First-principles data

## half-Heusler HfRhSb
r²SCAN results
formation energy: -1.1 eV atom⁻¹